Computed values

| formula | symmetry | method | density-of-states mass of the electrons [mₑ] | density-of-states mass of the holes [mₑ] | electrons' least distance to the next band, among the states near their edge [eV] | electron mass in the lightest direction [mₑ] | electron mass in the heaviest direction [mₑ] | distance from the electrons' edge to the other spin's [eV] |
|---|---|---|---|---|---|---|---|---|
| GaAlTeO6 | P4_2nm | r2SCAN+rVV10 | 0.35 | 1.40 | 1.37 | 0.33 | 0.38 | 0.00 |
| Sr2HfGeO6 | I4/m | r2SCAN | 0.78 | 5.64 | 0.66 | 0.49 | 0.51 | 0.00 |
| In2AlN3 | Cmc2_1 | r2SCAN | 0.15 | 1.55 | 2.41 | 0.15 | 0.17 | 0.00 |